## Fe3CoBi4O12 (P1, no. 1)
r2SCAN+U results
energy above hull: 26 meV/atom
density: 8.37 g/cm³
formation energy with spin-orbit coupling: -1.361 eV/atom

## V3BO6 (Pnma, no. 62)
r2SCAN+U results
energy above hull: 0.0 meV/atom
density: 4.46 g/cm³

## Cs3B12H12At (R-3m, no. 166)
r2SCAN results
energy above hull: 4 meV/atom
density: 3.05 g/cm³
formation energy with spin-orbit coupling: -0.499 eV/atom

## VYNa2F8 (Cmmm, no. 65)
r2SCAN+U results
energy above hull: 73 meV/atom
density: 3.34 g/cm³